Crystal & Symmetry & Method & Remark & Magnetic moment per formula unit [μB] \\
\hline
monoclinic BMnSi & P2$_1$/m & r²SCAN & - & 0.00 \\
Fe8Co3Pd5 & Pm-3m & r²SCAN & - & 33.02 \\
orthorhombic potassium dithioferrate & Pbca & r²SCAN & - & 0.00 \\
tetragonal GeO$_{40}$Sr$_{24}$Ti$_7$ & I-4m2 & r²SCANh & - & 0.00 \\
orthorhombic MgO$_4$Te & Cmcm & r²SCAN & - & 0.00 \\
tetragonal MnReSi$_2$Sr$_2$ & P-4m2 & HSE06 & another spin order may be lower & 3.25 \\
hexagonal Mn$_2$Mo & P6$_3$/mmc & r²SCAN & - & 0.00 \\
trigonal Cu$_3$I$_6$Tm & P-31m & r²SCANh & 4f moments left out & 0.00 \\
trigonal AgB$_6$BiHf$_4$ & P3m1 & PBEsol & - & 0.00 \\
c-hafnium(IV) nitride & - & r²SCAN & - & 0.00 \\
rhombohedral S$_2$Sc$_4$Se$_3$ & R-3m & r²SCAN+rVV10 & - & 0.00 \\
orthorhombic BNbTa & Cmcm & r²SCAN+rVV10 & - & 0.00 \\
orthorhombic Co$_6$Ge$_2$Mn$_3$P & Immm & r²SCAN & - & 16.00 \\
monoclinic Cd$_3$GaSb$_3$ & Cm & r²SCAN+rVV10 & - & 0.00 \\
trigonal Mn$_2$P$_2$Sr & P-3m1 & HSE06 & doubtful: it relaxed to a cell whose proportions differ from the given one's by over 8%; other calculations of this phase find no net moment & 10.00 \\
monoclinic C$_4$Hf$_2$Nb$_3$ & C2/m & r²SCAN & - & 0.00 \\